Calculated properties

Pt2Te6V (space group C2/m) | PBE+D3(BJ) | unit cell volume (Z = 2): 443.1 Å³
In3Se (space group Imm2) | HSEsol | unit cell volume: 207.9 Å³ | number of formula units Z: 2
AsIn2Sb (space group P3m1) | PET-OMat-S (machine-learned potential) | unit cell volume: 132.5 Å³ | number of formula units Z: 1
Cd4S4SeSn4Te3 (space group Fmm2) | MACE-MPA-0 (machine-learned potential) | unit cell volume (64 atoms): 1698 Å³
BaMnS3 (space group P63/mmc) | GGA-PBE | unit cell volume (Z = 2): 222.3 Å³
alpha-Sn (space group Fd-3m) | r²SCAN | unit cell volume (8 atoms): 283.1 Å³ | volume per atom: 35.39 Å³
NiAs-type ScTe (space group P63/mmc) | optPBE-vdW | unit cell volume: 104.5 Å³ | number of atoms in the cell: 4
KPtTl (space group P63/mmc) | GGA-PBE | unit cell volume (6 atoms): 188.4 Å³
As3Ga2In2Sb (space group Cm) | r²SCAN | unit cell volume: 435.7 Å³ | number of atoms in the cell: 16
AsLiPd2 (space group Fm-3m) | PBE+rVV10L | unit cell volume: 228.9 Å³ | number of formula units Z: 4
AlHfNb (space group Imma) | HSEsol | unit cell volume: 221.8 Å³ | number of atoms in the cell: 12
AlCuS2 (space group R-3m) | GGA-PBEsol | unit cell volume (hexagonal axes, 12 atoms): 218.9 Å³ | volume per atom: 18.24 Å³
ClCoS (space group C2/m) | r2SCAN+rVV10 | unit cell volume (12 atoms): 210.3 Å³
InLiSe2 (space group R3m) | MACE-MPA-0+D3(BJ) (machine-learned potential) | unit cell volume (hexagonal axes, 12 atoms): 307.3 Å³
cubic Li2S | GGA-PBE | unit cell volume: 185.3 Å³ | number of atoms in the cell: 12
NpPd3 (space group Pm-3m) | r²SCAN | unit cell volume: 70.24 Å³ | number of formula units Z: 1
Na7SSeY (space group P3m1) | r²SCAN | unit cell volume: 340.7 Å³ | number of atoms in the cell: 10
orthorhombic N2SiZn (space group Pna21) | PET-OMAD-S (machine-learned potential) | unit cell volume (16 atoms): 164.3 Å³
Ni5Rh3 (space group Cmmm) | SevenNet-l3i5 (machine-learned potential) | unit cell volume: 197.3 Å³ | number of atoms in the cell: 16
Ge5SiSn2 (space group Pmm2) | vdW-DF2 | unit cell volume: 236.9 Å³ | number of formula units Z: 1
AlGaIn2S6 (space group R3) | GGA-PBEsol | unit cell volume (hexagonal axes): 590.5 Å³ | number of formula units Z: 3
Mo6Nb (space group R-3m) | r²SCAN | unit cell volume (hexagonal axes, Z = 3): 334.4 Å³
Mo2Ge (space group I4/mmm) | LDA | unit cell volume: 88.52 Å³ | number of atoms in the cell: 6 | volume per atom: 14.75 Å³
Cu2RhSc (space group P4/mmm) | PET-MAD-S 1.6 (machine-learned potential) | unit cell volume: 56.02 Å³ | number of formula units Z: 1
Ga7InSn2 (space group Cmmm) | r²SCAN | unit cell volume: 449.6 Å³ | number of formula units Z: 2
NbNiO3 (space group R-3c) | PET-OMat-S (machine-learned potential) | unit cell volume (hexagonal axes, 30 atoms): 345.9 Å³ | volume per atom: 11.53 Å³
SSeTi (space group Imma) | PET-OMat-S (machine-learned potential) | unit cell volume (24 atoms): 506.7 Å³ | volume per atom: 21.11 Å³
Mg2SeTe (space group P3m1) | PET-MAD-S 1.6 (machine-learned potential) | unit cell volume: 119.5 Å³ | number of atoms in the cell: 4
PtSb3Zr5 (space group P63/mcm) | r²SCAN | unit cell volume: 383.4 Å³ | number of formula units Z: 2
Bi2Li2O2SSe (space group P4mm) | rVV10 | unit cell volume (Z = 1): 141.5 Å³
CaSi2Zn (space group Cmcm) | r²SCAN | unit cell volume (16 atoms): 304.2 Å³
rock-salt BiSc (space group Fm-3m) | RPBE | unit cell volume: 227.1 Å³ | number of atoms in the cell: 8